Q: What does r2SCAN + SOC give for the Mg-Ti-Ir-Ga compound MgTiIrGa (F-43m) (remark: The undoped crystal's own electrons and holes change the coefficient by 10 μV/K or more up to 10¹⁸ per cm³ at 900 K, and the second set's often at heavier doping and lower temperature too. Those values hang on the gap, and on giving electrons and holes the same relaxation time. HSE06 gives these bands a gap of 1.49 eV)?
A: The undoped carriers of each sign (600 K) is 1e+16 per cm³ and the undoped carriers of each sign (900 K) is 9.6e+17 per cm³.

Q: What does HSE06 + SOC give for BaCaAs2 (P-6m2)?
A: The undoped carriers of each sign (300 K) is 1.8e+15 per cm³, the undoped carriers of each sign (600 K) is 3.8e+17 per cm³ and the undoped carriers of each sign (900 K) is 3.2e+18 per cm³.